Calculated properties

r2SCAN+rVV10 predicts that triclinic Sr2P2S6·10H2O [P-1] has an enthalpy of formation of -1.14 eV per atom.